Computed values

compound  space group  method  result
K2AgCuTe2  P-6m2, #187  PET-MAD-S 1.6+D3(BJ) (machine-learned potential)  unit cell volume 176.4 Å³; number of formula units Z 1
Zn5S4Te  I-4m2  PET-OMat-S (machine-learned potential)  cell volume V 438.3 Å³; number of formula units Z 2; volume per atom 21.92 Å³
ScGe2InTe5  P3m1, #156  rVV10  cell volume (9 atoms) 272.8 Å³; volume per atom 30.31 Å³
Zn2Al  Cmcm, #63  hybrid DFT (HSE06)  conventional cell volume (Z = 4) 196.4 Å³; volume per atom 16.37 Å³
InCuO  Cmme, #67  DFT (PBE)  unit-cell volume 225.1 Å³; number of atoms in the cell 12
Cu2O  Fm-3m  r2SCAN+D4  volume of the conventional unit cell 131.1 Å³; number of atoms in the cell 12
Pt3PdGe2Si2  Pm, #6  DFT-LDA  cell volume 121.4 Å³; number of formula units Z 1
La2AgCu  P4/mmm, #123  hybrid DFT (HSE06)  volume of the unit cell 106.6 Å³; number of atoms in the cell 4
MnTiF6  R-3, #148  DFT (PBE)  unit cell volume (hexagonal axes, 24 atoms) 378.0 Å³
SrMoPO2  P4/mmm, #123  DFT (r2SCAN)  volume of the unit cell 78.35 Å³; number of formula units Z 1; volume per atom 15.67 Å³
WHg7As7P6  R3, #146  r2SCAN+rVV10  unit cell volume (hexagonal axes, Z = 3) 1504 Å³
3R-TaSe2  -  r2SCAN+rVV10  unit-cell volume (hexagonal axes, Z = 3) 201.0 Å³; volume per atom 22.33 Å³
Mg3Au3Ge  R-3m, #166  LAK  cell volume (hexagonal axes) 422.4 Å³; number of atoms in the cell 21
LaScCS  R3m  DFT (PBEsol)  unit cell volume (hexagonal axes, Z = 3) 222.2 Å³
In4S5Te  C2/m, #12  hybrid DFT (HSE06)  unit-cell volume 491.9 Å³; number of formula units Z 2; volume per atom 24.59 Å³
SrLiFeO3  P2/m, #10  DFT (PBEsol)  unit cell volume (Z = 2) 152.9 Å³; volume per atom 12.74 Å³
Zr3Fe3GaGe2  P-62m, #189  DFT (r2SCAN)  unit cell volume 147.3 Å³; number of atoms in the cell 9
B1 BaO  -  SCAN  unit cell volume 169.7 Å³; number of formula units Z 4
CdSiSe2S  C2/m, #12  DFT (r2SCAN)  unit cell volume 529.2 Å³; number of atoms in the cell 20
WMoO4  R3m, #160  vdW-DF-C09  cell volume (hexagonal axes) 199.4 Å³; number of formula units Z 3
Ge3SSeTe  P3m1, #156  DFT-LDA  unit cell volume 130.5 Å³; number of atoms in the cell 6; volume per atom 21.75 Å³
VRuBi  F-43m, #216  r2SCAN+SOC  volume of the unit cell (12 atoms) 230.8 Å³
NaY2PaS6  R3  r2SCAN+rVV10  volume of the unit cell (hexagonal axes, Z = 3) 761.1 Å³; volume per atom 25.37 Å³
Ti2CdSi  Imma  DFT (r2SCAN)  unit-cell volume (Z = 8) 522.3 Å³
ZrCr6Ge6  P6/mmm, #191  DFT (PBEsol)  volume of the conventional unit cell 176.7 Å³; number of atoms in the cell 13
ThNi  Cmcm  DFT (PBE)  unit cell volume (Z = 4) 173.4 Å³
Hg3SI  Pm-3m, #221  PET-OMAD-S (machine-learned potential)  unit-cell volume (5 atoms) 145.2 Å³
WPt6Sn  P4/mmm, #123  MACE-MPA-0 (machine-learned potential)  unit cell volume (8 atoms) 130.6 Å³
MgPt2In  I4/mmm, #139  r2SCAN+rVV10  volume of the unit cell 130.3 Å³; number of formula units Z 2
Y2CuAl3  P3m1, #156  rev-vdW-DF2  unit cell volume 123.5 Å³; number of formula units Z 1
wadeite-type Rb2SnSi3O9  -  r2SCAN+rVV10  volume of the conventional unit cell (Z = 2) 422.1 Å³; volume per atom 14.07 Å³
α-VIr  Cmmm, #65  vdW-DF-cx  unit cell volume (8 atoms) 107.4 Å³